Task: estimate the PBEsol+DMFT at 600 K with a fixed double counting result for L10 TiGa (P4/mmm, No. 123).
Answer: magnetic ions' share of the states at the poorer edge of the gap by DMFT, taken as 0 if there is no gap or a wide band sets it 0.00 % and electronic heat capacity coefficient by DMFT 4.44 mJ/(mol K²)

Task: estimate the r²SCAN+rVV10 result for zinc indium gallium selenide (ZnInGaSe4) (I-4, No. 82).
Answer: vibrational entropy (50 K) 37.1 J/(mol K), vibrational entropy (100 K) 98.7 J/(mol K), vibrational entropy (200 K) 195.3 J/(mol K), vibrational entropy (298 K) 259.7 J/(mol K), vibrational entropy (600 K) 378.7 J/(mol K) and vibrational entropy (1000 K) 466.9 J/(mol K)

Q: What does r²SCAN+U give for barium chromium tantalum oxide (Ba2CrTaO6) (Fm-3m, No. 225)?
A: The isochoric heat capacity (50 K) is 32 J/(mol K), the isochoric heat capacity (100 K) is 87 J/(mol K), the isochoric heat capacity (200 K) is 163 J/(mol K), the isochoric heat capacity (298 K) is 200 J/(mol K), the isochoric heat capacity (600 K) is 234 J/(mol K) and the isochoric heat capacity (1000 K) is 244 J/(mol K).

Task: estimate the r²SCAN+U, quasi-harmonic to first order, at constant pressure, with the electrons' part, if any result for Mn2TiO6 (P42/mnm).
Answer: heat capacity at constant pressure at 300 K by r2SCAN+U 161.1 J/(mol K)

Task: estimate the r²SCAN result for vanadium boride (V2B) (Fddd, No. 70).
Answer: energy above hull 61 meV/atom, cohesive energy 5.78 eV/atom, states at Fermi level 0.53 per eV per atom, unenhanced Sommerfeld coefficient 3.78 mJ/(mol K²) and density 5.98 g/cm³

Task: estimate the r²SCAN result for BaPdO3 (P63cm).
Answer: isochoric heat capacity (50 K) 23.0 J/(mol K), isochoric heat capacity (100 K) 45.5 J/(mol K), isochoric heat capacity (200 K) 80.0 J/(mol K), isochoric heat capacity (298 K) 98.5 J/(mol K), isochoric heat capacity (600 K) 117.0 J/(mol K) and isochoric heat capacity (1000 K) 122.0 J/(mol K)

Q: What does r²SCAN+rVV10 give for intermetallic Cs2TlBi2 (C2/c, No. 15)?
A: The energy above hull is 51 meV/atom, the cohesive energy is 2.20 eV/atom, the states at Fermi level is 0.22 per eV per atom, the unenhanced Sommerfeld coefficient is 2.55 mJ/(mol K²), the density is 6.59 g/cm³ and the formation energy with spin-orbit coupling is -0.441 eV/atom.

Task: estimate the r²SCAN result for intermetallic V3FeIr6 (P21/m, No. 11).
Answer: energy above hull 51 meV/atom, cohesive energy 6.61 eV/atom, states at Fermi level 0.56 per eV per atom, unenhanced Sommerfeld coefficient 13.2 mJ/(mol K²), density 16.56 g/cm³ and formation energy with spin-orbit coupling -0.468 eV/atom

Q: What does r²SCAN give for intermetallic Ca3Pt4Sn4 (I-43m, No. 217)?
A: The energy above hull is 193 meV/atom, the cohesive energy is 4.56 eV/atom, the states at Fermi level is 0.49 per eV per atom, the unenhanced Sommerfeld coefficient is 12.6 mJ/(mol K²), the density is 8.45 g/cm³ and the formation energy with spin-orbit coupling is -0.713 eV/atom.

Task: estimate the PBEsol+DMFT result for Nb3Zr3GeSi2 (P-62m, No. 189).
Answer: electronic heat capacity coefficient γ 16.038 mJ/(mol K²)

Task: estimate the r²SCAN result for AuIn2 in which platinum replaces 3 of 7 gold atoms.
Answer: volume change on forming from the elements -1.15 %, heat of formation -0.448 eV/atom and energy above competing phases -0.0087 eV/atom

Task: estimate the r²SCAN result for intermetallic Hf4MoIr3 (I4/mmm, No. 139).
Answer: energy above hull 3 meV/atom, cohesive energy 7.43 eV/atom, states at Fermi level 0.34 per eV per atom, unenhanced Sommerfeld coefficient 6.48 mJ/(mol K²), density 16.53 g/cm³ and formation energy with spin-orbit coupling -0.877 eV/atom